DFT results

amorphous Si0.58N0.42 (mass density 2.800 g cm⁻³) | r²SCAN+rVV10 (remark: a learned potential made the glass) | Young's modulus of elasticity 200.875 GPa | CN_avg 3.590 | average bond distance 1.928 Å | formation energy -0.645 eV atom⁻¹ | pressure (p) -0.009 GPa
amorphous Si58H22C15N5 at 1.983 g/cm³ | r²SCAN+rVV10 (remark: a learned potential made the glass) | Young's modulus of elasticity 81.884 GPa | average bond distance 2.162 Å | formation energy 0.145 eV atom⁻¹ | pressure (p) -2.543 GPa
amorphous Si0.62N0.38 (mass density 2.821 g cm⁻³) | r²SCAN+rVV10 (remark: a learned potential made the glass) | Young's modulus of elasticity 192.055 GPa | CN_avg 3.650 | average bond distance 1.971 Å | formation energy -0.562 eV atom⁻¹ | pressure (p) 1.534 GPa
amorphous Si–C–H (80 at.% Si, 5 at.% C and 15 at.% H, mass density 2.215 g cm⁻³) | r²SCAN+rVV10 (remark: a learned potential made the glass) | Young's modulus of elasticity 99.744 GPa | CN_avg 3.984 | average bond distance 2.312 Å | formation energy 0.234 eV atom⁻¹ | pressure (p) 1.334 GPa
amorphous B0.67Si0.24N0.09 (mass density 2.292 g cm⁻³) | r²SCAN+rVV10 (remark: a learned potential made the glass) | Young's modulus of elasticity 192.262 GPa | CN_avg 4.803 | average bond distance 1.879 Å | formation energy 0.129 eV atom⁻¹ | pressure (p) -5.173 GPa